Calculated properties

At the DFT (r2SCAN) level, orthorhombic strontium copper nitride (Sr2CuN) [Cmcm] shows a copper electric field gradient (V_zz) of -3.33 ×10²¹ V/m², a η of the EFG at Cu of 0.39, a Cu quadrupolar coupling magnitude of 17.7 MHz, a highest nuclear quadrupole resonance frequency of copper of 9.08 MHz, a nitrogen electric field gradient (V_zz) of 0.59 ×10²¹ V/m² and a η of the EFG at N of 0.30.

At the r²SCAN+rVV10 level, CsCl-type SmRh(110) deposited on cubic ZrO2(110) shows a d_min (film–substrate) of 2.33 Å and an interface dipole potential step ΔV of 0.443 eV.

According to DFT (r2SCAN), rhombohedral intermetallic Fe3Co4 [R3] has a formation energy from the elements of 0.00 eV per atom.

According to hybrid DFT (HSE06), monoclinic Mn2ZrF8·6H2O [C2/c] has a calculated smallest direct gap of 5.52 eV.

At the r²SCAN+rVV10 level, zircon-type HfSiO4(100) deposited on cubic K2PdCl6(111) shows an ideal work of separation of 0.58 J/m², a d_min (film–substrate) of 2.63 Å and an interface dipole potential step ΔV of 1.20 eV.

According to DFT (r2SCAN), orthorhombic intermetallic Nb5Ru6Sn [Immm] has a DOS at the Fermi level of 0.84 per eV per atom.

At the r²SCAN+U level, monoclinic Na4CaFe3P4O16 [P2/m] shows a G of 47 GPa and a Young's modulus of 122 GPa.

At the r²SCAN+rVV10 level, cubic FeNi3(100) deposited on orthorhombic TiSi(210) shows an ideal work of separation of 4.41 J/m², a d_min (film–substrate) of 2.20 Å and a work function of the film minus that of the substrate of 0.34 eV.

According to DFT (r2SCAN), Li4Be3P3O12Br sodalite has a Frohlich constant for electrons of 1.94, an electron polaron stabilization energy of 181 meV, a conduction-band polaron mass of 0.78 m_e, a hole Fröhlich parameter α_h of 8.35 and a ⟨ħω_LO⟩ of 91 meV.

According to r²SCAN with HSE06 band edges, F_O in alpha-tellurium(IV) oxide [P4_12_12] (in the growth regime where the defect forms most readily) has an E_f(q = +1, E_F = E_VBM) of -1.72 eV, an E_f(q = 0, E_F = E_VBM) of 1.33 eV and an E_f(q = -1, E_F = E_VBM) of 3.94 eV.

According to r²SCAN+U, Sr3CaCu4O8 [Pmmm] has an avg. Bader vol. (Sr) of 15.1 Å³, an avg. Bader vol. (Ca) of 11.8 Å³, an avg. Bader vol. (Cu) of 11.8 Å³ and an avg. Bader vol. (O) of 12.7 Å³.

At the r²SCAN+rVV10 level, tetragonal calcium lanthanum telluride (Ca3LaTe4) [I4/mmm] shows a lanthanum electric field gradient (V_zz) of 1.82 ×10²¹ V/m², a η of the EFG at La of 0.00, a La quadrupolar coupling magnitude of 9.08 MHz and a highest nuclear quadrupole resonance frequency of lanthanum of 1.95 MHz.